Compound, Space group, Case, Theory, Result
rhombohedral intermetallic Pt3Zn4, "R-3m, rhombohedral", -, r²SCAN, ε2 at 3 eV excluding the intraband (Drude) term 8.6; ε2 at 5 eV excluding the intraband (Drude) term 5.7
1L-magnesium bromide/1L-germanium selenide, -, -, r2SCAN+rVV10, interlayer binding energy per unit area 12.7 meV/Å^2; interlayer separation 3.54 Å; dipole-induced potential step at the interface -0.138 eV
LaHTe, P-6m2, "temperature: 900, bands: hse06, carriers: electrons, doping: 19", r2SCAN's bands fitted to HSE06's (with spin-orbit coupling), "band-gap energy of the bands employed, from HSE06 with spin-orbit coupling (SOC) 2.33 eV"
V(SO4)2, P1, -, r2SCAN+U shifted to the HSE06 gap, long-wavelength refractive index 1.93; high-frequency dielectric constant ε∞ 3.74; index of refraction n for 589 nm light 2.08; long-wavelength Δn 0.127; birefringence value (Δn) at λ = 589 nm 0.175; direct-transition absorption onset at α = 1 × 10⁴ cm⁻¹ 2.42 eV
monoclinic C16H36Ag2N4O5, "C2, monoclinic", "(001) slab, top layer H, then H, CH, CH (out of CH2) and H, from the bulk band edges", HSE, VBM depth below vacuum 5.3 eV
Ba(OH)Br·2H2O, P4/nmm, -, r2SCAN+rVV10, average electron effective mass 0.67 mₑ
tetragonal intermetallic Cr3CoNi12, "P4/mmm, tetragonal", -, r2SCAN + SOC, orbital magnetic moment of cobalt with spins along c 0.067 Bohr magnetons; orbital moment μL of Co for spins parallel to the a axis 0.076 Bohr magnetons
orthorhombic Ag3AsS4, "Pmn21, orthorhombic", Ni incorporated on the As sublattice, r2SCAN with HSE06 band edges, unpaired-spin count for q = +1 0.00; unpaired-spin count for q = 0 1; unpaired-spin count for q = -1 2; unpaired-spin count for q = -2 3